Simulation summary

| crystal | symmetry | case | functional | result |
|---|---|---|---|---|
| NiAs-type MnSe | - | - | r2SCAN meta-GGA | average electron effective mass 0.90 m₀ |
| Cs3N2Br9 | #8 | - | r2SCAN meta-GGA | E_f -0.9 eV per atom |
| Ga2BeMn4Ti | #141 | - | r2SCAN meta-GGA | ρ_calc 6.46 g/cc; cohesive energy (E_coh) 3.61 eV per atom; DOS(EF) 0.418 per eV per atom |
| CuPt | #99 | (110) facet, 5.8 Å film | MEAM (force field) | surface energy 1.9 J/m^2 |